[HSE06, on the structure from r²SCAN+rVV10, of the electrons alone, at long wavelengths] Sb2S5 (space group Ama2, no. 40): refractive index in HSE06 = 2.513, birefringence in HSE06 = 0.332